Q: What does r2SCAN give for quartz-type boron orthophosphate?
A: The static relative permittivity is 5.6.